Simulation summary

Hf1 N8 Ti7 (Fm3̄m) by r2SCAN -> vibrational entropy (50 K) 6 J/(mol K), vibrational entropy (100 K) 45 J/(mol K), vibrational entropy (200 K) 157 J/(mol K), vibrational entropy (298 K) 262 J/(mol K), vibrational entropy (600 K) 499 J/(mol K), vibrational entropy (1000 K) 693 J/(mol K)
NaNbO2 (P63/mmc) by r2SCAN -> vibrational entropy (50 K) 1.2 J/(mol K), vibrational entropy (100 K) 10.0 J/(mol K), vibrational entropy (200 K) 37.6 J/(mol K), vibrational entropy (298 K) 64.8 J/(mol K), vibrational entropy (600 K) 125.2 J/(mol K), vibrational entropy (1000 K) 174.0 J/(mol K)